DFT results

When lithia (Li2O) [Fm-3m, no. 225] is calculated with BLYP, the conventional cell volume (Z = 4) is 100.5 Å³.
When ScGaN2 [C2, no. 5] is calculated with PET-MAD-S 1.6 (machine-learned potential), the unit-cell volume is 249.9 Å³ and the number of atoms in the cell is 24.
We ran r²SCAN on BeAl2S4 [I-42m] and found that its unit cell volume is 269.2 Å³ and its number of formula units Z is 2.
When hafnium zirconate (HfZrO4) [R-3m, no. 166] is calculated with MACE-MPA-0 (machine-learned potential), the unit cell volume (hexagonal axes) is 401.8 Å³ and the number of atoms in the cell is 36.
We ran LAK on SrAgLaIn [P4mm, no. 99] and found that its unit cell volume (4 atoms) is 129.9 Å³.
When PtTi [P2_13, no. 198] is calculated with HSE06, the conventional cell volume is 128.3 Å³, the number of atoms in the cell is 8 and the volume per atom is 16.04 Å³.
We ran vdW-DF3-opt2 on ZrSiS [P4/nmm] and found that its volume of the unit cell (Z = 2) is 101.3 Å³.
We ran r²SCAN on ZrPt2Au [I4/mmm, no. 139] and found that its unit-cell volume is 135.0 Å³, its number of formula units Z is 2 and its volume per atom is 16.87 Å³.
We ran GGA-PBE on ZrPtSi [Pnma, no. 62] and found that its volume of the unit cell (Z = 4) is 198.6 Å³.
When Zn2Hg4Se5Te [P3m1, no. 156] is calculated with r²SCAN+SOC, the volume of the conventional unit cell (Z = 1) is 335.5 Å³.
When InGa2SbAs2 [Cm, no. 8] is calculated with LDA, the volume of the unit cell is 306.2 Å³ and the number of formula units Z is 2.
We ran r²SCAN on Pr2Sc3Si4 [Pnma, no. 62] and found that its unit cell volume (36 atoms) is 781.6 Å³.
We ran r²SCAN+rVV10 on BaBe2P2 [I4/mmm] and found that its volume of the conventional unit cell (10 atoms) is 179.0 Å³ and its volume per atom is 17.90 Å³.
When La2MgZnN [P4/mmm] is calculated with PET-OMat-S (machine-learned potential), the volume of the conventional unit cell is 114.0 Å³ and the number of atoms in the cell is 5.
When GaSc2Al3N6 [P3m1, no. 156] is calculated with GGA-PBEsol, the volume of the conventional unit cell is 113.5 Å³, the number of atoms in the cell is 12 and the volume per atom is 9.459 Å³.
When Sr6TaO8 [Fm-3m, no. 225] is calculated with SevenNet-l3i5 (machine-learned potential), the cell volume V is 1082 Å³ and the number of atoms in the cell is 60.
When C15 ZrNi2 is calculated with RPBE, the conventional cell volume (24 atoms) is 348.2 Å³.
We ran GFN1-xTB (tight binding) on InGa2AlP4 [Pm] and found that its unit-cell volume is 183.3 Å³ and its number of atoms in the cell is 8.
When ZnSnN2 [R3m] is calculated with r²SCAN, the cell volume V (hexagonal axes) is 163.6 Å³ and the number of formula units Z is 3.
We ran r²SCAN+rVV10 on LaAsSe [Pnma, no. 62] and found that its unit-cell volume is 305.6 Å³ and its number of formula units Z is 4.
When Nd2CuTe4 [P2_1, no. 4] is calculated with r²SCAN+rVV10, the volume of the unit cell (Z = 2) is 408.0 Å³.
When BaRh5As2 [Immm, no. 71] is calculated with r²SCAN, the volume of the conventional unit cell (Z = 2) is 278.9 Å³.
We ran r²SCAN on wurtzite-stannite Cu2HgGeS4 and found that its unit cell volume is 318.4 Å³ and its number of formula units Z is 2.
We ran PET-OMat-S (machine-learned potential) on CuPt-ordered InGaP2 [R3m, no. 160] and found that its unit cell volume (hexagonal axes) is 283.8 Å³, its number of formula units Z is 3 and its volume per atom is 23.65 Å³.
When TlSrBr3 [Pnma, no. 62] is calculated with r²SCAN+rVV10, the cell volume V is 706.4 Å³ and the number of atoms in the cell is 20.
We ran HSE06 on Hf2TiNbN4 [P2/m, no. 10] and found that its unit cell volume is 86.30 Å³, its number of formula units Z is 1 and its volume per atom is 10.79 Å³.
When Ti5Co6Cu [P-3m1, no. 164] is calculated with r²SCAN, the unit cell volume (12 atoms) is 153.5 Å³.
We ran r²SCAN on SrPdCu2 [R-3m, no. 166] and found that its volume of the conventional unit cell (hexagonal axes) is 246.7 Å³, its number of formula units Z is 3 and its volume per atom is 20.56 Å³.
When Si2Br5 [P-1, no. 2] is calculated with r²SCAN+D4, the cell volume V is 484.0 Å³ and the number of formula units Z is 2.
When MgHgTe2 [I-42d, no. 122] is calculated with PET-OMAD-S (machine-learned potential), the unit cell volume is 543.2 Å³, the number of atoms in the cell is 16 and the volume per atom is 33.95 Å³.
When Ta2Mo2C3 [P4/nmm] is calculated with r²SCAN, the volume of the conventional unit cell (Z = 2) is 162.8 Å³ and the volume per atom is 11.63 Å³.
When SnSi2O6 [C222, no. 21] is calculated with SevenNet-0+D3(BJ) (machine-learned potential), the volume of the conventional unit cell (Z = 2) is 293.1 Å³ and the volume per atom is 16.28 Å³.